{"formula": "ZnV3O7", "sg": "Pnma", "xc": "r²SCAN+U", "magnetic moment [μB/formula unit]": 3.00}